Q: What does r2SCAN+U give for CsCr(CO3)2 in R-3 (at 300 K)?
A: The frequency at which the normalised accumulated lattice thermal conductivity for 100 nm crystallites reaches 50% is 100 cm-1 and the frequency at which the normalised accumulated lattice thermal conductivity for 100 nm crystallites reaches 90% is 252 cm-1.

Task: estimate the r2SCAN+rVV10 with HSE06 band edges result for interstitial Te (Teᵢ) in cadmium beryllium telluride Cd₃BeTe₄ in No. 121.
Answer: number of unpaired electrons in the +1 charge state 1 and number of unpaired electrons in the 0 charge state 0.00

Task: estimate the r2SCAN+rVV10 result for R-3 MgPSe3(0001) on I-42d CuGaSe2(101).
Answer: work of separation (WoS) 0.188 J/m2, shortest interfacial contact distance 3.42 Å and interface dipole potential step ΔV -0.00588 eV

Task: estimate the DFT-r2SCAN result for V2SeS3 in Pm.
Answer: T_Curie 337 K, mean-field estimate of the ordering temperature 629 K, paramagnetic Curie–Weiss temperature 629 K and magnon bandwidth W 481 meV

Q: What does r2SCAN+U give for MnSnO3 in R-3c?
A: The net magnetization is 0.00 μ_B/atom.

Task: estimate the HSEsol result for Cd₂PbGeP₄ in No. 82.
Answer: calculated bandgap energy 0.78 eV

Q: What does r2SCAN+U give for the bismuth magnesium chromium oxide BiMgCrO₅ in No. 14?
A: The shear modulus is 31.1 GPa, the E is 81.3 GPa, the Poisson coefficient is 0.31, the density is 5.50 g/cm³, the bulk modulus (K) is 68.8 GPa and the A^U is 1.9.

Task: estimate the r2SCAN with HSE06 band edges result for a Nd dopant on a Sr site (NdSr) in Sr₂MgWO₆ (strontium magnesium tungstate) in No. 87 (in the growth regime where the defect forms most readily) (remark: further charges may be stable).
Answer: E_form (E_F at midgap) -1.18 eV

Task: estimate the rev-vdW-DF2 result for Sn2SeTe in Pmn21 (+0.8% uniaxial strain along [100]).
Answer: average volume per atom 30.0 Å^3/atom

Task: estimate the DFT-r2SCAN result for Pd3PtPb4 in Pm (on the lattice of Pd3PtSn4).
Answer: frequency of the lowest Γ-point optical mode (negative values denote imaginary frequencies) 51.01 cm-1

Q: What does DFT-r2SCAN give for SrPt₂GeSb in No. 11 (remark: elastically unstable)?
A: The elastic constant C44 is 17.8 GPa, the elastic constant C55 is 38.6 GPa, the elastic constant C66 is 4.2 GPa, the elastic constant C15 is 7.7 GPa, the elastic constant C25 is -10.6 GPa and the elastic constant C35 is 3.2 GPa.

Q: What does DFT-r2SCAN give for intermetallic RbIrCdIn₂ in No. 123?
A: The principal EFG component V_zz at the Rb site is 0.30 ×10²¹ V/m², the quadrupole asymmetry parameter for rubidium is 0.00, the absolute value of the nuclear quadrupole coupling constant of rubidium is 0.981 MHz, the highest zero-field quadrupole resonance frequency of the Rb nuclei is 0.490 MHz, the principal EFG component V_zz at the Cd site is -32.2 ×10²¹ V/m² and the quadrupole asymmetry parameter for cadmium is 0.00.

Q: What does DFT-r2SCAN give for the sodium manganese scandium selenide Na₃Mn₂ScSe₆ in No. 12?
A: The worst-axis ρ_0λ is 104 ×10⁻¹⁶ Ω m² and the transport spin polarization is 100 %.

Task: estimate the an optimally tuned hybrid (PBE-based) result for β-InSe in P63/mmc.
Answer: tuned fraction of short-range exact exchange 29.7 % and spread of the WF selected for tuning 2.82 Å²

Task: estimate the r2SCAN+U result for KAg₂FeV₂O₈ in No. 147.
Answer: principal EFG component V_zz at the K site -1.31 ×10²¹ V/m², quadrupole asymmetry parameter for potassium 0.00, absolute value of the nuclear quadrupole coupling constant of potassium 1.91 MHz, highest zero-field quadrupole resonance frequency of the K nuclei 0.955 MHz, principal EFG component V_zz at the Ag site 1.94 ×10²¹ V/m² and quadrupole asymmetry parameter for silver 0.00

Q: What does r2SCAN+rVV10 shifted to the HSE06 gap give for the potassium lead neptunium chloride KPbNpCl₆ in No. 163?
A: The E_onset (direct absorption, α = 1/μm) is 4.71 eV, the calculated offset of the absorption onset above the band gap is 0.92 eV, the E_onset (direct absorption, α = 10/μm) is 5.18 eV, the α at 589 nm (direct transitions only) is 0.00 per μm and the ideal solar conversion efficiency of a 0.5 micron thick PV cell without phonon-assisted absorption is 0.0 %.

Task: estimate the HSE06+D3(BJ) result for the indium gallium telluride InGaTe₂ in No. 156 (+2.4% biaxial (0001) strain at constant perpendicular cell length).
Answer: calculated minimum direct band gap 0.496 eV, total energy per atom referenced to zero strain 9.895 meV per atom and average in-plane stress (tensile positive) 2.023 GPa

Task: estimate the r2SCAN+rVV10 result for C₂₂H₂₄N₂NiO₈ in No. 2.
Answer: shear modulus 12.1 GPa, E 31.4 GPa, Poisson coefficient 0.30, density 1.71 g/cm³, bulk modulus (K) 17.5 GPa and A^U 7.9

Task: estimate the r2SCAN+rVV10 result for the magnesium zirconium telluride MgZrTe₃ in No. 141.
Answer: density 5.18 g/cm³, energy relative to competing phases 80 meV per atom and cohesive energy per atom 4.03 eV atom⁻¹

Task: estimate the DFT-r2SCAN result for Ag2PdCl6 in Pnnm.
Answer: effective electron mass in the a direction 2.5 mₑ, m_e* along b 6.3 mₑ and m_e*[001] 9.0 mₑ

Q: What does DFT-r2SCAN give for a Lu dopant on an Y site (LuY) (17-fold site) in intermetallic Y₃Ag₃Ga₈ in No. 12 (substitution level 1/6)?
A: The ΔE_sub is 0.37 eV.

Q: What does DFT-HSE06 give for the cesium yttrium zinc oxide CsYZnO₃ in No. 63?
A: The calculated smallest direct gap is 4.71 eV and the calculated electronic band gap E_g with SOC included is 4.61 eV.

When MnTe (P63/mmc) is measured, the bulk modulus is 54 GPa.
Task: estimate the r2SCAN+rVV10 result for NaCl-type manganese monotelluride.
Answer: bulk elastic modulus 58 GPa

Q: What does r2SCAN+rVV10 give for Sr₆Sn₂ON in No. 225?
A: The minimum Sr–N interatomic distance is 2.56 Å, the minimum Sr–O interatomic distance is 2.60 Å and the minimum Sr–Sn interatomic distance is 3.65 Å.

Task: estimate the DFT-r2SCAN result for the barium zirconium niobium oxide Ba₃ZrNb₅O₁₂ in No. 129.
Answer: Ba 5d contribution to N(E_F) in states per eV per Ba atom 0.021, Zr 4d contribution to N(E_F) in states per eV per Zr atom 0.22, Nb 4d contribution to N(E_F) in states per eV per Nb atom 0.40 and O 2p contribution to N(E_F) in states per eV per O atom 0.021

Q: What does DFT-r2SCAN give for the 57Fe Mössbauer spectrum of PaFeSi in Cmcm?
A: The Fe isomer shift δ (vs. α-Fe) is -0.20 mm/s, the iron quadrupole splitting Δ is 1.44 mm/s, the principal EFG component V_zz at the Fe site is 8.60 ×10²¹ V/m² and the quadrupole asymmetry parameter for iron is 0.12.

Task: estimate the DFT-r2SCAN result for a Zr dopant on a Ti site (ZrTi) in intermetallic TiNiAl₅ in No. 160 (substitution level 1/4).
Answer: electronic density of states near the Fermi level (within about 0.4 eV) 0.485 states/eV per atom

Task: estimate the DFT-HSE06 result for AgCdMnCl6 in P-31c.
Answer: calculated single-spin-channel band gap 4.56 eV

Q: What does r2SCAN and r2SCAN+rVV10 give for In₃AsSe₃ in No. 31?
A: The maximum polar-mode LO frequency ω_LO is 251 cm-1.

Q: What does DFT-HSE06 give for the cesium nickel chloride Cs₃Ni₂Cl₈ in No. 5?
A: The calculated bandgap energy is 0.00 eV.

Task: estimate the DFT-r2SCAN result for Hf3RhSi3 in Cmcm.
Answer: principal EFG component V_zz at the Rh site 5.05 ×10²¹ V/m² and quadrupole asymmetry parameter for rhodium 0.62

Q: What does HSE06 with spin–orbit coupling give for Ba₃BN₃ in No. 123?
A: The intrinsic a-axis thermopower at 900 K is -230 uV/K and the intrinsic Seebeck coefficient along the c axis at 900 K is -620 uV/K.